First-principles data

PET-OMAD-S+D3(BJ) (machine-learned potential) run on 3R-MoSe2 finished: unit cell volume (hexagonal axes) = 167.4 Å³, number of formula units Z = 3, volume per atom = 18.60 Å³